{"formula": "Cs3Mg2Br5Cl2", "sg": "I4/mmm, no. 139", "xc": "r2SCAN+rVV10", "effective mass of electrons [m_0]": 0.47}
{"formula": "MgMnSnO4", "sg": "Imma", "xc": "r2SCAN+U", "conduction-band effective mass along c [m_0]": 0.32, "electron m* (∥ b) [m_0]": 0.32, "a-axis electron effective mass [m_0]": 0.33}
{"formula": "RuIn3", "sg": "P42/mnm", "case": "(100) surface, ending in half a plane of In over RuIn2, from the bulk band edges", "xc": "DFT-HSE06", "E_vac − E_CBM [eV]": 3.58}
{"formula": "β-Ga2O3", "sg": "C2/m, no. 12", "case": "H incorporated on the O sublattice (HO), 4i site at (0.5, 0, 0.76), under the growth conditions most favorable for the defect", "xc": "r2SCAN with HSE06 band edges", "remark": "further charges may be stable", "defect formation energy of the +1 charge state for E_F at the valence band edge [eV]": -1.53, "defect formation energy of the -1 charge state for E_F at the valence band edge [eV]": 6.73}